DFT results

formula; symmetry; case; functional; wire grid polarizer contrast ratio at 248 nm [dB]; wire-grid polarizer transmittance at 248 nm [%]
LiZr3TaN6; No. 5; gap: G0W0, wavelength: 248, period: 100, width: 30, height: 150; Meep, on r2SCAN with the gap of G0W0@r2SCAN; 52.5; 41